Computed values

Q: What does HSE12+SOC give for the (110) face of Zr-Ir-Zn compound ZrIr2Zn (Fm-3m) (6.6 Å thick film)?
A: The electron work function is 4.47 eV.

Q: What does r²SCAN+rVV10 give for a-Si0.8B0.15Al0.05O1.9 (remark: a learned potential made the glass)?
A: The density ρ is 2.170 g/cc, the Young's modulus is 59.8 GPa, the mean cation coordination number is 3.85, the average bond length d_avg is 1.596 Å and the ΔE_f is -2.92 eV per atom.

Task: estimate the r²SCAN+rVV10 result for ZnGaAlTe3Se (P1).
Answer: energy above the hull (EAH) 27 meV atom⁻¹, atomisation energy per atom 3.25 eV per atom, density ρ 5.17 g/cc and E_form (SOC) -0.571 eV per atom

Q: What does HSE06 give for Cs2SrPb2Se4 (cesium strontium lead selenide) (C2/m)?
A: The computed smallest valence-to-conduction band gap at the same k-point is 1.734 eV, the directionally averaged hole effective mass (harmonic mean) is 0.940 m_0, the isotropic shear modulus μ (Hill approximation) is 8.03 GPa, the Hill-averaged Young's modulus is 20.81 GPa, the ν_VRH is 0.295 and the longitudinal sound speed in the polycrystalline material is 2.279 km/s.

Task: estimate the r2SCAN result for hydrogen at an interstitial site in SrRu2P2 (strontium ruthenium phosphide) (I4/mmm).
Answer: net spin moment change of the simulation cell after inserting one hydrogen atom 0.00 μ_B

Task: estimate the r2SCAN result for Ti4SiBi2 (I4/mcm).
Answer: Ti 3d partial density of states at the Fermi level per eV per Ti atom 1.39, Si 3p partial density of states at the Fermi level per eV per Si atom 0.049, Bi 6s partial density of states at the Fermi level per eV per Bi atom 0.010 and Bi 6p partial density of states at the Fermi level per eV per Bi atom 0.27

Task: estimate the r2SCAN result for CuCd2InS4 (copper cadmium indium sulfide) (I-42m).
Answer: wavenumber shift per unit pressure of the highest-lying mode 5.7 cm-1/GPa, Grüneisen parameter γ_i of the highest-wavenumber mode 1.24, lowest Grüneisen parameter among modes from 50 cm-1 upward -1.5 and K 66 GPa

Q: What does AM05 give for the Mg-Hf-Ti-Ag compound Mg3HfTi2Ag6 (Cmmm)?
A: The density of states N(E) averaged over approximately E_F ± 0.4 eV is 0.778 states/eV per atom, the spin polarisation in the vicinity of the Fermi level is 3.07 % and the maximum atom-resolved spin moment is 0.695 μ_B.

Q: What does r²SCAN+rVV10 give for C9H14CdKN3O10 (P-1)?
A: The B/G ratio is 2.66, the longitudinal speed of sound is 4.33 km/s, the transverse sound velocity is 2.16 km/s, the Debye sound velocity v_D is 2.43 km/s, the Debye temperature is 342 K and the minimal lattice thermal conductivity (k_min) is 1.1 W/(m·K).

Q: What does r2SCAN give for La2Pd3Ga4Si (P-4m2)?
A: The density ρ is 7.69 g/cc.

Task: estimate the r2SCAN result for the Ca-Pd-Bi compound CaPd4Bi2 (P42/mnm).
Answer: Ca 3d partial density of states at the Fermi level per eV per Ca atom 0.25, Pd 4d partial density of states at the Fermi level per eV per Pd atom 0.29, Bi 6s partial density of states at the Fermi level per eV per Bi atom 0.016 and Bi 6p partial density of states at the Fermi level per eV per Bi atom 0.52

Q: What does r²SCAN+U+rVV10 give for MnBr2·2H2O (C2/m)?
A: The Weiss temperature is -15 K.